Simulation summary

Crystal, Space group, Functional, Result
SnCd3STe3, Pm, HSE06, cell volume V (Z = 1) 225.8 Å³
Mg2Si, Fm-3m, rVV10, cell volume V (12 atoms) 257.2 Å³
Ru2ZrAl, Fm-3m, r2SCAN, cell volume V (Z = 4) 244.8 Å³
BaHfNb2O8, P-3m1, PBEsol, cell volume V (12 atoms) 212.7 Å³
Ag3ICl2, Cmcm, r2SCAN+rVV10, cell volume V 562.8 Å³; number of atoms in the cell 24; volume per atom 23.45 Å³
Ru4GeSi3, R3, PBEsol, cell volume V (hexagonal axes) 316.8 Å³; number of atoms in the cell 24
Na3PmAc2Te6, C2/m, r2SCAN+rVV10, cell volume V (Z = 2) 841.2 Å³; volume per atom 35.05 Å³
PbBiPO5, P-1, PBEsol, cell volume V 242.2 Å³; number of formula units Z 2; volume per atom 15.13 Å³
Mn2OsGe5, P-4n2, r2SCAN, cell volume V (32 atoms) 482.9 Å³
NbOF3, Cmcm, r2SCAN+rVV10, cell volume V (20 atoms) 256.2 Å³; volume per atom 12.81 Å³
BaSrSTe, R3m, r2SCAN, cell volume V (hexagonal axes) 422.7 Å³; number of formula units Z 3
LaZrPb, P4/nmm, r2SCAN, cell volume V (Z = 2) 180.1 Å³
InGaO2, Pna21, rev-vdW-DF2, cell volume V 257.5 Å³; number of atoms in the cell 16
MgInGaS4, I-4, r2SCAN+rVV10, cell volume V (14 atoms) 323.8 Å³
AgSbI4, P2/m, r2SCAN+rVV10, cell volume V (Z = 1) 220.9 Å³; volume per atom 36.81 Å³
InN, F-43m, LDA, cell volume V 120.1 Å³; number of atoms in the cell 8